Simulation summary

According to r2SCAN, Co<sub>9</sub>H<sub>7</sub> (cobalt hydride) (P-31m, No. 162) has a D<sub>calc</sub> of 7.73 g/cm^3, a cohesive energy of 3.58 eV atom⁻¹ and a D(E<sub>F</sub>) of 0.43 per eV per atom.
According to r2SCAN, IrPdO2 (R-3m) has a D<sub>calc</sub> of 10.90 g/cm^3, a mean nearest-neighbor separation of 2.022 angstrom, an a-axis lattice constant of 3.133 angstrom and a c-axis lattice parameter of 17.78 angstrom.
According to a learned potential, a-Si<sub>0.9</sub>Sr<sub>0.1</sub>O<sub>1.9</sub> has a mass density ρ<sub>m</sub> of 2.423 g/cm^3, an atom density of 65.67 atoms/nm³ and a mean cation co-ordination number of 4.235.
According to r2SCAN+rVV10, CuZnGaSe<sub>3</sub> (copper zinc gallium selenide) (Cm, No. 8) has a D<sub>calc</sub> of 5.52 g/cm^3, an E<sub>compound</sub> − E<sub>competing</sub> phases of 15 meV/atom and a cohesive energy of 3.46 eV atom⁻¹.
At the r2SCAN+rVV10 level, rhombohedral antimony selenide (R-3m, No. 166) shows a D<sub>calc</sub> of 5.87 g/cm^3, an E<sub>compound</sub> − E<sub>competing</sub> phases of 17 meV/atom and a cohesive energy of 3.01 eV atom⁻¹. In the lab, Sb2Se3 (Pnma) shows a density of 5.81 g/cm³ (300 K) and a cohesive energy of 2.82 eV per atom (heats of formation).
According to r2SCAN, Ag<sub>2</sub>BeSnS<sub>4</sub> (silver beryllium tin sulfide) (I-4, No. 82) has a D<sub>calc</sub> of 4.61 g/cm^3 and an E<sub>compound</sub> − E<sub>competing</sub> phases of 1 meV/atom.
According to r2SCAN, Ti<sub>4</sub>TaW<sub>5</sub>N<sub>10</sub> (titanium tantalum tungsten nitride) (Cm, No. 8) has a D<sub>calc</sub> of 11.96 g/cm^3, a cohesive energy of 6.84 eV atom⁻¹ and a D(E<sub>F</sub>) of 0.13 per eV per atom.
At the r2SCAN+rVV10 level, GdSc<sub>22</sub>CrTe<sub>12</sub>S<sub>24</sub> (Pmm2, No. 25) shows a D<sub>calc</sub> of 3.90 g/cm^3, an E<sub>compound</sub> − E<sub>competing</sub> phases of 43 meV/atom and a cohesive energy of 5.29 eV atom⁻¹.
According to r2SCAN, Ir<sub>37</sub>Ni<sub>8</sub>Zr<sub>55</sub> metallic glass (remark: a learned potential made the glass) has a material density of 11.061 g/cm^3, an average coordination number of 12.053, an avg. bond length of 2.997 angstrom and a formation energy relative to the pure elements of -0.706 eV atom⁻¹.
At the r2SCAN+rVV10 level, NaMg<sub>2</sub>BiSe (sodium magnesium bismuth selenide) (P2<sub>1</sub>/c, No. 14) shows a D<sub>calc</sub> of 4.40 g/cm^3, an E<sub>compound</sub> − E<sub>competing</sub> phases of 44 meV/atom and a cohesive energy of 2.86 eV atom⁻¹.
At the r2SCAN level, AgAuZn4 (C2/m) shows a D<sub>calc</sub> of 10.4 g/cm^3.
According to r2SCAN, intermetallic Zr<sub>3</sub>AuGa (P4<sub>2</sub>nm, No. 102) has a D<sub>calc</sub> of 8.84 g/cm^3, a cohesive energy of 5.18 eV atom⁻¹ and a D(E<sub>F</sub>) of 0.876 per eV per atom.